Sb4Se3 in R-3m | r2SCAN+D3(BJ) | unit-cell volume (hexagonal axes, 21 atoms) 593.7 Å³